DFT results

Task: estimate the DFT (PBEsol) result for vacancy-ordered double perovskite Cs2TeCl6.
Answer: unit cell volume 1134 Å³ and number of atoms in the cell 36

Q: What does DFT (PBEsol) give for TlLuS2 (R-3m)?
A: The unit cell volume (hexagonal axes) is 288.4 Å³ and the number of atoms in the cell is 12.

Task: estimate the r2SCAN+rVV10 result for cubic RbAsF6 (Fm-3m).
Answer: unit cell volume 729.9 Å³ and number of formula units Z 4

Q: What does r2SCAN meta-GGA give for tetragonal HgRb2SiSe4 (I-42m)?
A: The unit cell volume (16 atoms) is 476.0 Å³.

Q: What does MACE-MPA-0 (machine-learned potential) give for tetragonal Ga4Pd4ZrSr (P4mm)?
A: The unit cell volume is 188.3 Å³, the number of formula units Z is 1 and the volume per atom is 18.83 Å³.

Task: estimate the rVV10 result for monoclinic CaO4 (P2/m).
Answer: unit cell volume (5 atoms) 64.17 Å³ and volume per atom 12.83 Å³

Q: What does r2SCAN meta-GGA give for monoclinic V3Cd4KO12 (Cc)?
A: The unit cell volume is 1120 Å³ and the number of atoms in the cell is 80.

Task: estimate the PET-OMat-S (machine-learned potential) result for W2MnPtNi2 (P4mm).
Answer: unit cell volume (Z = 1) 79.85 Å³

Q: What does DFT (PBEsol) give for FeBi3O7 (C2221) (remark: not the ground state)?
A: The unit cell volume (44 atoms) is 592.4 Å³ and the volume per atom is 13.46 Å³.

Q: What does r2SCAN+rVV10 give for orthorhombic MgCO3 (Pnma)?
A: The unit cell volume is 378.0 Å³, the number of formula units Z is 8 and the volume per atom is 9.450 Å³.

Q: What does r2SCAN meta-GGA give for cubic Ag5La (F-43m)?
A: The unit cell volume is 491.2 Å³ and the number of formula units Z is 4.

Q: What does r2SCAN meta-GGA give for orthorhombic GaIn2P3 (Immm)?
A: The unit cell volume is 233.4 Å³, the number of atoms in the cell is 12 and the volume per atom is 19.45 Å³.

Q: What does r2SCAN+U give for monoclinic NpYTl2Cl8 (P2/m)?
A: The unit cell volume (12 atoms) is 405.7 Å³ and the volume per atom is 33.81 Å³.

Task: estimate the r2SCAN+rVV10 result for orthorhombic Y2BaO4 (Pnma).
Answer: unit cell volume (28 atoms) 431.8 Å³

Q: What does r2SCAN meta-GGA give for monoclinic ReW2Ba2CsO12 (C2/c)?
A: The unit cell volume (Z = 4) is 1300 Å³.

Q: What does DFT (PBEsol) give for AgAlSiO4 (I-4)?
A: The unit cell volume (Z = 2) is 185.8 Å³.